the study of doping limits (r2SCAN, against HSE06's band edges) gives wurtzite ZnTe an n-type dopability limit below the conduction-band minimum (CBM) of 0.41 eV and a p-type Fermi level limit above E<sub>v</sub> of -0.70 eV.

the study of doping limits (r2SCAN, against HSE06's band edges) predicts that zincblende MgTe has an n-type dopability limit below the conduction-band minimum (CBM) of -0.12 eV and a p-type Fermi level limit above E<sub>v</sub> of 0.26 eV.

the study of doping limits (r2SCAN+rVV10, against HSE06's band edges) gives tetragonal Tl<sub>4</sub>TeCl<sub>2</sub> (I-42d, No. 122) an n-type dopability limit below the conduction-band minimum (CBM) of 0.52 eV and a p-type Fermi level limit above E<sub>v</sub> of 0.12 eV.

the study of doping limits (r2SCAN, against HSE06's band edges) gives cubic ordered Ga<sub>0.875</sub>Al<sub>0.125</sub>As (F-43m, No. 216) an n-type dopability limit below the conduction-band minimum (CBM) of -0.31 eV, a p-type Fermi level limit above E<sub>v</sub> of -0.66 eV and a min(n-type doping limit below CBM, p-type doping limit above VBM) of -0.66 eV.